Q: What does DFT (r2SCAN) give for He in an interstitial position in CaMg4Au2 in P4_2/mnm, No. 136?
A: The interstitial helium binding energy is -1.20 eV, the volume change on inserting one He atom is 6.7 Å³ and the M_tot(host cell + one He atom) − M_tot(host cell) is 0.00 μB.